Computed values

LaMn3V4O12 [Im-3] (double counting: following, kelvin: 600) was studied in PBEsol+DMFT at 600 K, paramagnetic, where its DMFT bandgap E$_{g}$ in the PM phase equals 0.3 eV, its largest long-lived local moment of the paramagnet along a single axis from dynamical mean-field theory equals 4.0 μ_B and its maximum DMFT instantaneous local moment √⟨m_z²⟩ equals 4.02 μ_B.
Within r2SCAN, of the electrons alone, at long wavelengths, KAcO2 [R-3m] is found to have a Δn of 0.167 and a real part of the refractive index of 1.839.
Na2HfO3 [C2/c] was studied in r2SCAN meta-GGA, where its D$_{calc}$ equals 6.17 g/cm3, its decomposition energy (negative if stable) equals -100 meV/atom and its cohesion energy equals 5.69 eV per atom.
AcGeN [C2/m] was studied in r2SCAN+rVV10, where its D$_{calc}$ equals 8.08 g/cm3, its decomposition energy (negative if stable) equals 108 meV/atom and its cohesion energy equals 5.13 eV per atom.
Within PET-OMAD-S (machine-learned potential), α-Sn (biaxial ε$_{∥}$ = -0.5%, (001) plane) is found to have an E(ε) − E(0) of 0.337 meV/atom and an average in-plane normal stress (+ tensile, − compressive) of -0.301 GPa.
Within DFT-LDA, CuPt-ordered In$_{0.5}$Al$_{0.5}$P [R3m] is found to have an average electron effective mass of 0.32 m₀.
CoFe$_{5}$O$_{8}$ [C2/m] was studied in r2SCAN+U, where its D$_{calc}$ equals 5.19 g/cm3 and its decomposition energy (negative if stable) equals -1 meV/atom.
Within r2SCAN meta-GGA, CuAg2TeS3I [Cm] is found to have a theoretical electronic band gap of 1.01 eV.